Computed values

vanadium disulfide (VS2) [Pa-3] was studied in OFR2, where its maximum local spin moment equals 2.442 Bohr magnetons. Within HSE06, Ba2IrPdO6 [Fm-3m] (on the lattice of Ba2IrNiO6) is found to have a maximum local spin moment of 1.496 Bohr magnetons. Within PBEsol, tetragonal rutile vanadium dioxide (spins up-down-up-down) (remark: doubtful) is found to have a maximum local spin moment of 0.000 Bohr magnetons. CaFeTeO6 [P312] (spins up-up-down) was studied in B3PW91, where its maximum local spin moment equals 1.900 Bohr magnetons. SrNiSb2O6 [R3] (on the lattice of SrPdSb2O6) was studied in r²SCANh, where its maximum local spin moment equals 1.714 Bohr magnetons. Within r2SCAN, NaGdSe2 [R-3m] (-2.4% biaxial strain in the (0001) plane) is found to have a maximum local spin moment of 7.019 Bohr magnetons, a total energy per atom referenced to zero strain of 9.772 meV per atom and a half-trace of the in-plane stress tensor (compression negative) of -2.575 GPa. RbCrSe2 [R-3m] (spins up-up-down-down) was studied in PBEsol+U, where its maximum local spin moment equals 3.140 Bohr magnetons and its relative energy (ferromagnetic start = 0) equals 86.73 meV per Cr atom. Within r²SCAN+rVV10, the (010) surface of SrCuMnTe3 [P21/m] (4.1 Å film) is found to have a maximum local spin moment of 4.274 Bohr magnetons.